compound & symmetry & method & e-ph coupling parameter λ from the r²SCAN meta-GGA \\
\hline
Pr$_{3}$Sn$_{5}$ & No. 63 & linear response in r2SCAN & 1.14 \\